Mg3Zn3S2Se4 (P3m1) | PET-MAD-S 1.6 (machine-learned potential) | cell volume V: 280.2 Å³ | number of atoms in the cell: 12
MnNi3 (I4/mmm) | PET-OMat-S (machine-learned potential) | unit-cell volume (16 atoms): 180.2 Å³
WMo2Si6 (Immm) | DFT-PBEsol | unit cell volume (18 atoms): 239.7 Å³
ordered Ga2GeTe0.5Se0.5 (I-4) | hybrid DFT (HSE06) | volume of the unit cell (16 atoms): 406.2 Å³ | volume per atom: 25.39 Å³